compound  symmetry  case  theory  computed G0W0 band gap to which the spectrum is shifted [eV]  lab value
wurtzite ZnS  P63mc  gap: G0W0, wavelength: 193, thickness: 500  G0W0 from r2SCAN  3.68  band gap 3.91 eV (2H, 2 K, gap at Gamma)